{"formula": "PtPdSrBaH8", "sg": "Cm", "xc": "optB88-vdW", "unit cell volume (24 atoms) [Å³]": 322.4}
{"formula": "BaSrLaFeO6", "sg": "F-43m", "xc": "TM", "remark": "not the ground state", "unit cell volume [Å³]": 578.3, "number of atoms in the cell": 40, "volume per atom [Å³]": 14.46}
{"formula": "Co6Mn5Cr", "sg": "Immm", "xc": "DFT-r2SCAN", "unit cell volume [Å³]": 282.5, "number of formula units Z": 2}
{"formula": "Ti7P3", "sg": "P63mc", "xc": "DFT-HSE06", "unit cell volume [Å³]": 299.7, "number of atoms in the cell": 20}
{"formula": "half-Heusler AlLiGe", "xc": "revTPSS", "unit cell volume (Z = 4) [Å³]": 213.1}
{"formula": "Cr2S3O12", "sg": "R-3", "xc": "BEEF-vdW", "unit cell volume (hexagonal axes) [Å³]": 1312, "number of formula units Z": 6}
{"formula": "Ga6NP5", "sg": "C222", "xc": "SevenNet-0 (machine-learned potential)", "unit cell volume [Å³]": 462.9, "number of atoms in the cell": 24}
{"formula": "SnGeO3", "sg": "R-3", "xc": "r2SCAN+rVV10", "unit cell volume (hexagonal axes, 30 atoms) [Å³]": 438.0}
{"formula": "AgAlO2", "sg": "I-42d", "xc": "N12", "unit cell volume [Å³]": 198.8, "number of atoms in the cell": 16}
{"formula": "β-Mn2V2O7", "sg": "C2/m", "xc": "PET-OMat-S (machine-learned potential)", "unit cell volume [Å³]": 293.2, "number of atoms in the cell": 22, "volume per atom [Å³]": 13.33}
{"formula": "FeCuPd8Pt", "sg": "Cm", "xc": "DFT-r2SCAN", "unit cell volume [Å³]": 319.6, "number of formula units Z": 2, "volume per atom [Å³]": 14.53}
{"formula": "Sc4CdCu2Zn", "sg": "R-3m", "xc": "r2SCAN+D3(BJ)-ATM", "unit cell volume (hexagonal axes) [Å³]": 439.6, "number of formula units Z": 3}
{"formula": "Hg2ZnMgTe4", "sg": "I-42m", "xc": "PET-MAD-S 1.6+D3(BJ) (machine-learned potential)", "unit cell volume [Å³]": 521.2, "number of formula units Z": 2, "volume per atom [Å³]": 32.57}
{"formula": "La5Te", "sg": "P4/mmm", "xc": "DFT-r2SCAN", "unit cell volume [Å³]": 214.9, "number of formula units Z": 1}
{"formula": "HgZnSTe", "sg": "R3m", "xc": "Stillinger-Weber (force field)", "unit cell volume (hexagonal axes) [Å³]": 319.4, "number of atoms in the cell": 12}
{"formula": "CdZnTe2", "sg": "P-4m2", "xc": "PET-OMAD-S (machine-learned potential)", "unit cell volume [Å³]": 248.2, "number of formula units Z": 2}